DFT results

## Cu8AlGe in P21, wavelength: 633, thickness: 10
DFT-r2SCAN results
yellowness b*: 3
chroma C*: 4
share of sunlight that a flat surface absorbs: 32 %
transmittance of daylight through a film 10 nm thick: 18 %
width of the hyperbolic range of photon energy: 0.00 eV
contrast of the reflectance between polarisations at 633 nm: 1 points